Crystal & Symmetry & Method & Result \\
\hline
C12S2Cl10 & C2/c & r2SCAN with spin–orbit coupling & spin-splitting energy ΔE (VB) 0.00 meV; k-linear spin-splitting coefficient of the valence band 0.00 eV Å; energy separation of the spin-split conduction bands 0.00 meV; spin-splitting coefficient αCB 0.00 eV Å \\
ZrSnSeS3 & Pmn21 & r2SCAN with spin–orbit coupling & spin-splitting energy ΔE (VB) 13 meV; energy separation of the spin-split conduction bands 24 meV; spin-splitting coefficient αCB 0.86 eV Å \\
Cu15Nb2V3S20 & P-42m & r2SCAN with spin–orbit coupling & spin-splitting energy ΔE (VB) 0.00 meV; energy separation of the spin-split conduction bands 0.00 meV \\
Rb2Ge3P3 & C2/m & r2SCAN with spin–orbit coupling & spin-splitting energy ΔE (VB) 0.00 meV; k-linear spin-splitting coefficient of the valence band 0.00 eV Å; energy separation of the spin-split conduction bands 0.00 meV; spin-splitting coefficient αCB 0.00 eV Å \\